Simulation summary

When trigonal MgBeSiC<sub>2</sub> [P3m1] is calculated with HSE06+D3, the cell volume V (5 atoms) is 45.45 Å³ and the volume per atom is 9.090 Å³. When rhombohedral MgZn<sub>4</sub>S<sub>3</sub>Se<sub>2</sub> [R3m] is calculated with DFT (PBE), the unit cell volume (hexagonal axes, 30 atoms) is 677.0 Å³. When tetragonal Mg<sub>14</sub>NiCrO<sub>16</sub> [P4/mmm] is calculated with r2SCAN+U, the unit cell volume is 299.5 Å³ and the number of atoms in the cell is 32. When triclinic In<sub>3</sub>VF<sub>6</sub> [P1] is calculated with r2SCAN+U, the cell volume V is 179.9 Å³, the number of formula units Z is 1 and the volume per atom is 17.99 Å³. When rhombohedral WTi<sub>3</sub>C<sub>4</sub> [R-3m] is calculated with DFT (PBEsol), the volume of the conventional unit cell (hexagonal axes) is 239.4 Å³ and the number of atoms in the cell is 24. When cubic Gd<sub>3</sub>InN [Pm-3m] is calculated with DFT (r2SCAN), the unit cell volume (Z = 1) is 116.0 Å³ and the volume per atom is 23.19 Å³. We ran DFT (r2SCAN) on tetragonal TaPd<sub>12</sub>Al<sub>3</sub> [P4/mmm] and found that its cell volume V is 235.2 Å³ and its number of atoms in the cell is 16. When trigonal InGa<sub>3</sub>N<sub>3</sub>Sb [P3m1] is calculated with DFT (PBEsol), the unit cell volume (Z = 1) is 130.3 Å³. We ran hybrid DFT (HSE06) on hexagonal Zr<sub>6</sub>MnSnPb [P-6] and found that its conventional cell volume is 195.1 Å³ and its number of atoms in the cell is 9. We ran DFT (LDA) on orthorhombic Co<sub>2</sub>PtSi<sub>6</sub> [Immm] and found that its cell volume V (18 atoms) is 241.1 Å³. When Al2PSb [R3m] is calculated with DFT (PBEsol), the unit-cell volume (hexagonal axes) is 294.5 Å³ and the number of formula units Z is 3. When trigonal Zn<sub>2</sub>SeTe [P3m1] is calculated with PET-OMAD-S+D3(BJ) (machine-learned potential), the volume of the conventional unit cell is 97.18 Å³ and the number of atoms in the cell is 4.